{"compound": "Fe2Mo3O12 (ferric molybdate)", "space_group": "P-1, #2", "method": "r2SCAN+U", "E_hull [meV per atom]": 25, "density [g/cm^3]": 3.90}
{"compound": "Mg(OH)Cl (magnesium hydroxychloride)", "space_group": "P63mc, #186", "method": "r2SCAN+rVV10", "E_hull [meV per atom]": 26, "crystal binding energy relative to isolated atoms [eV/atom]": 4.14, "density [g/cm^3]": 2.54}
{"compound": "Ag8GeTe6", "space_group": "P1, #1", "method": "r2SCAN+rVV10", "E_hull [meV per atom]": 14, "crystal binding energy relative to isolated atoms [eV/atom]": 3.02, "density [g/cm^3]": 7.28, "heat of formation with spin-orbit effects included [eV/atom]": -0.055, "expt.": "Ag8GeTe6 (F-43m): density 7.31 g/cm³ (theoretical density from X-ray cell); Ag8GeTe6 (γ, F-43m): formation enthalpy -221 kJ/mol (298 K, EMF)"}
{"compound": "CaNi2O3(O2)", "space_group": "Pmmn, #59", "method": "r2SCAN+U", "E_hull [meV per atom]": 124, "density [g/cm^3]": 3.84}
{"compound": "zircon-type scandium phosphate", "method": "r²SCAN", "E_hull [meV per atom]": 0.0, "crystal binding energy relative to isolated atoms [eV/atom]": 6.29, "density [g/cm^3]": 3.69, "expt.": "density 3.71 g/cm³ (pretulite, calculated from X-ray cell)"}
{"compound": "Mn5FeO12 (manganese iron oxide)", "space_group": "C2/m, #12", "method": "r2SCAN+U+rVV10", "E_hull [meV per atom]": 122, "density [g/cm^3]": 4.64}
{"compound": "Sr2RhPuO6", "space_group": "P21/c", "method": "r²SCAN", "E_hull [meV per atom]": 0.0, "crystal binding energy relative to isolated atoms [eV/atom]": 5.58, "density [g/cm^3]": 7.55, "heat of formation with spin-orbit effects included [eV/atom]": -2.685}
{"compound": "BiBeF5 (bismuth beryllium fluoride)", "space_group": "C2/c, #15", "method": "r²SCAN", "E_hull [meV per atom]": 83, "crystal binding energy relative to isolated atoms [eV/atom]": 4.41, "density [g/cm^3]": 4.64, "heat of formation with spin-orbit effects included [eV/atom]": -2.822}